Tutton salt Tl2Ni(SeO4)2·6H2O; r2SCAN+U; effective valence band density of states (300 K): 1.5e+20 cm⁻³; energy offset ΔE to the next same-spin valence band: 0.00 eV; splitting between the highest spin-up and highest spin-down valence states: 0.11 eV
Cs4AmF10 (space group No. 12); r²SCAN; effective valence band density of states (300 K): 1.1e+21 cm⁻³; energy offset ΔE to the next same-spin valence band: 0.47 eV; splitting between the highest spin-up and highest spin-down valence states: 0.65 eV
BaFe12O19 (space group P63/mmc); r2SCAN+U; effective valence band density of states (300 K): 1.9e+20 cm⁻³; energy offset ΔE to the next same-spin valence band: 0.00 eV; splitting between the highest spin-up and highest spin-down valence states: 0.36 eV
ZnMn2GaO6 (space group No. 1); r2SCAN+U; effective valence band density of states (300 K): 2.2e+19 cm⁻³; energy offset ΔE to the next same-spin valence band: 1.19 eV; splitting between the highest spin-up and highest spin-down valence states: 1.19 eV
Ba2SrNp3N8 (space group No. 160); r²SCAN; effective valence band density of states (300 K): 1.4e+21 cm⁻³; energy offset ΔE to the next same-spin valence band: 0.00 eV; splitting between the highest spin-up and highest spin-down valence states: 0.02 eV
Cr3Ti(PO4)6 (space group No. 1); r2SCAN+U; effective valence band density of states (300 K): 6.7e+20 cm⁻³; energy offset ΔE to the next same-spin valence band: 0.00 eV; splitting between the highest spin-up and highest spin-down valence states: 0.33 eV
CsSr2PuCl8 (space group No. 47); r2SCAN+rVV10; effective valence band density of states (300 K): 6e+20 cm⁻³; energy offset ΔE to the next same-spin valence band: 0.23 eV; splitting between the highest spin-up and highest spin-down valence states: 1.23 eV
Na3PuV2Se6 (space group No. 12); r²SCAN; effective valence band density of states (300 K): 2.3e+20 cm⁻³; energy offset ΔE to the next same-spin valence band: 0.10 eV; splitting between the highest spin-up and highest spin-down valence states: 0.78 eV
NaZnCrO4 (space group I-4); r2SCAN+U; effective valence band density of states (300 K): 4e+20 cm⁻³; energy offset ΔE to the next same-spin valence band: 1.96 eV; splitting between the highest spin-up and highest spin-down valence states: 2.09 eV
K2Ac2US6 (space group C2/m); r2SCAN+rVV10; effective valence band density of states (300 K): 5.4e+20 cm⁻³; energy offset ΔE to the next same-spin valence band: 0.07 eV; splitting between the highest spin-up and highest spin-down valence states: 1.48 eV
K2TlNpBr6 (space group No. 14); r2SCAN+rVV10; effective valence band density of states (300 K): 5.2e+20 cm⁻³; energy offset ΔE to the next same-spin valence band: 0.00 eV; splitting between the highest spin-up and highest spin-down valence states: 1.57 eV
α-KYbW; r²SCAN; effective valence band density of states (300 K): 2.9e+20 cm⁻³; energy offset ΔE to the next same-spin valence band: 0.00 eV; splitting between the highest spin-up and highest spin-down valence states: 0.25 eV